Simulation summary

SrLa3ZnNiO8 in P4mm was studied in r2SCAN+U, where its cell volume per atom equals 13 Å³ per atom. tetragonal Th3Sb in I-4 was studied in r2SCAN, where its cell volume per atom equals 32 Å³ per atom. Within PBE, hexagonal Ti2SbS in P63/mmc is found to have a cell volume per atom of 18 Å³ per atom. Within r2SCAN, Os2BeSi in Fm-3m is found to have a cell volume per atom of 12 Å³ per atom.